Computed values

According to r2SCAN+U, ZnMnGeO4 in Pnma has a vibrational free energy (50 K) of 64 meV/atom, a vibrational free energy (100 K) of 62 meV/atom, a vibrational free energy (200 K) of 52 meV/atom, a vibrational free energy (298 K) of 34 meV/atom, a vibrational free energy (600 K) of -57 meV/atom and a vibrational free energy (1000 K) of -233 meV/atom.

At the r2SCAN+rVV10 level, LiSbBr6 in C2/m shows a field gradient Vzz (Li) of 0.041 ×10²¹ V/m², a field gradient's asymmetry (Li) of 0.12, a quadrupole coupling size (Li) of 0.039 MHz, a highest NQR line (Li) of 0.020 MHz, a field gradient Vzz (Sb) of -0.62 ×10²¹ V/m² and a field gradient's asymmetry (Sb) of 0.44.

According to DFT-r2SCAN, Y2ZrCo2 in Immm has a net magnetic moment of 0.00 μB per atom.

At the DFT-r2SCAN level, Ru4Rh2Pt3 in C2/m shows an electrons per atom (filled shells, Ru 4d) of 7.1, a band centre from the Fermi level (filled shells, Ru 4d) of -3.17 eV, an electrons per atom (filled shells, Rh 4d) of 8.1, a band centre from the Fermi level (filled shells, Rh 4d) of -3.19 eV, an electrons per atom (filled shells, Pt 5d) of 8.8 and a band centre from the Fermi level (filled shells, Pt 5d) of -4.00 eV.

According to DFT-r2SCAN, Sc2HfIr3 in P4/mmm has an interband ε2 (3 eV) of 11 and an interband ε2 (5 eV) of 16.

At the r2SCAN with HSE06 band edges level, oxygen incorporated on the sulfur sublattice in In2S3 (diindium trisulfide) in R-3c (remark: further charges may be stable) shows a transition level above valence band (+4/0) of 0.38 eV and a transition level below conduction band (+4/0) of 1.01 eV.

According to DFT-r2SCAN, Sc3Ti2NbN6 in C2/m has a states at the Fermi level of 0.34 per eV per atom.

According to r2SCAN+U, CoGa2TiO6 in R3 (T = 600 K) has a lattice thermal conductivity of 3.7 W/(m K), an isotopically pure lattice thermal conductivity of 3.8 W/(m K), a lattice thermal conductivity in 100 nm grains of 3.1 W/(m K), a lattice thermal diffusivity of 0.98 mm²/s, an isochoric heat capacity of 3.83 MJ/(m³ K) and a heat capacity weighted anharmonic linewidth percent of frequency of 6.1.

At the DFT (LDA) level, LuGe2NbO8 in I-4 (remark: doubtful: it includes the strain energy of another functional's geometry) shows a formation energy of -2.71 eV per atom.

At the DFT-r2SCAN level, Ti3Ga in I4/mmm (+3% (001) biaxial strain) shows a density of states within about 0.2 eV of the Fermi level of 0.901 states/eV per atom, a mean Fermi velocity of 2.410 10⁵ m/s, an energy relative to the unstrained cell of 17.08 meV/atom and a mean in-plane stress, positive in tension of 5.706 GPa.

At the DFT-r2SCAN level, the (10-10) surface of PdAuIn2 in P-3m1 (ending in In over PdAu) shows a surface energy of 0.75 J/m².

At the DFT-r2SCAN level, YCu2Zn3 in P6/mmm shows a field gradient Vzz (Y) of 3.69 ×10²¹ V/m², a field gradient's asymmetry (Y) of 0.00, a field gradient Vzz (Cu) of -2.11 ×10²¹ V/m², a field gradient's asymmetry (Cu) of 0.00, a quadrupole coupling size (Cu) of 11.2 MHz and a highest NQR line (Cu) of 5.62 MHz.

At the DFT-HSE06 level, MgS in P63/mmc shows a calculated band gap of 4.12 eV.

According to DFT-r2SCAN, La2Au4Zn3Sn in P-4m2 has an elastic constant (C11) of 132 GPa, an elastic constant (C12) of 55.6 GPa, an elastic constant (C13) of 91.6 GPa, an elastic constant (C33) of 117 GPa, an elastic constant (C44) of 27.0 GPa and an elastic constant (C66) of 17.3 GPa.

According to DFT-r2SCAN, Rb2CaP2O6 in R-3m (T = 600 K) has a frequency below which heat is carried (50%) of 84 cm-1 and a frequency below which heat is carried (90%) of 502 cm-1.

At the DFT-r2SCAN level, CaPd4Bi2 in P42/mnm shows an elastic constant (C11) of 101 GPa, an elastic constant (C12) of 84.9 GPa, an elastic constant (C13) of 88.5 GPa, an elastic constant (C33) of 156 GPa, an elastic constant (C44) of 31.8 GPa and an elastic constant (C66) of 37.8 GPa.